DFT results

* C7H4AgNO2S2 (P21/c): r2SCAN+rVV10 electron mass within layers 2.1 m_e, electron density of states mass 2.5 m_e, effective density of conduction states at 300 K 9.8e+19 per cm³, distance to the next conduction band 0.06 eV, hole mass 3.4 m_e, hole mass within layers 2.3 m_e
* CrVI4 (P-1): r2SCAN+U+rVV10 electron mass within layers 22 m_e, electron density of states mass 12 m_e, effective density of conduction states at 300 K 1e+21 per cm³, distance to the next conduction band of its spin 0.00 eV, hole mass 2.4 m_e, hole mass within layers 1.7 m_e
* orthorhombic YO(NO3) (yttrium oxide nitrate) (Aem2, No. 39): r2SCAN+rVV10 electron mass within layers 3.3 m_e, electron density of states mass 3.4 m_e, effective density of conduction states at 300 K 1.6e+20 per cm³, distance to the next conduction band 0.25 eV, hole mass 3.1 m_e, hole mass within layers 2.6 m_e
* monoclinic CdPb2O2At2 (C2/m, No. 12): r2SCAN+rVV10 electron mass within layers 0.34 m_e, electron density of states mass 0.88 m_e, effective density of conduction states at 300 K 2.1e+19 per cm³, distance to the next conduction band 0.47 eV, hole mass 0.63 m_e, hole mass within layers 0.48 m_e
* 2MC-Sb5O7I: r2SCAN+rVV10 electron mass within layers 1.0 m_e, electron density of states mass 2.5 m_e, effective density of conduction states at 300 K 1e+20 per cm³, distance to the next conduction band 0.00 eV, hole mass 1.6 m_e, hole mass within layers 8.0 m_e
* NH4BAsO4F (Cc): r2SCAN+rVV10 electron mass within layers 0.64 m_e, electron density of states mass 0.64 m_e, effective density of conduction states at 300 K 1.3e+19 per cm³, distance to the next conduction band 0.48 eV, hole mass 26 m_e, hole mass within layers 22 m_e
* monoclinic NpH2F4 (P2/m, No. 10): r2SCAN+rVV10 electron mass within layers 6.3 m_e, electron density of states mass 7.7 m_e, effective density of conduction states at 300 K 5.3e+20 per cm³, distance to the next conduction band of its spin 0.15 eV, distance to the conduction bottom of the other spin 1.04 eV, hole mass 6.3 m_e
* monoclinic C5H3CdN5O2 (P2_1/c, No. 14): r2SCAN+rVV10 electron mass within layers 12 m_e, electron density of states mass 8.5 m_e, effective density of conduction states at 300 K 6.3e+20 per cm³, distance to the next conduction band 0.00 eV, hole mass 7.4 m_e, hole mass within layers 5.3 m_e
* orthorhombic BaH2I (Amm2, No. 38): r2SCAN+rVV10 electron mass within layers 0.44 m_e, electron density of states mass 1.5 m_e, effective density of conduction states at 300 K 4.5e+19 per cm³, distance to the next conduction band 0.77 eV, hole mass 1.4 m_e, hole mass within layers 2.5 m_e
* triclinic Re3Se4Cl (P-1, No. 2): r2SCAN+rVV10 electron mass within layers 1.4 m_e, electron density of states mass 1.9 m_e, effective density of conduction states at 300 K 6.8e+19 per cm³, distance to the next conduction band 0.35 eV, hole mass 0.98 m_e, hole mass within layers 0.99 m_e
* orthorhombic Mg2BiBr (Cmcm, No. 63): r2SCAN+rVV10 electron mass within layers 0.13 m_e, electron density of states mass 0.16 m_e, effective density of conduction states at 300 K 1.7e+18 per cm³, distance to the next conduction band 0.36 eV, hole mass 0.26 m_e, hole mass within layers 0.18 m_e
* monoclinic GaCrSe3 (P2_1/m, No. 11): r2SCAN+rVV10 electron mass within layers 1.3 m_e, electron density of states mass 2.3 m_e, effective density of conduction states at 300 K 8.7e+19 per cm³, distance to the next conduction band of its spin 0.40 eV, hole mass 1.1 m_e, hole mass within layers 0.72 m_e
* orthorhombic AgAsS3 (Pnma, No. 62): r2SCAN+rVV10 electron mass within layers 1.6 m_e, electron density of states mass 4.0 m_e, effective density of conduction states at 300 K 2e+20 per cm³, distance to the next conduction band 0.00 eV, hole mass 1.0 m_e, hole mass within layers 0.80 m_e
* triclinic C34H18O20Sr5 (P-1, No. 2): r2SCAN+rVV10 electron mass within layers 6.5 m_e, electron density of states mass 8.5 m_e, effective density of conduction states at 300 K 6.2e+20 per cm³, distance to the next conduction band 0.01 eV, hole mass 19 m_e, hole mass within layers 20 m_e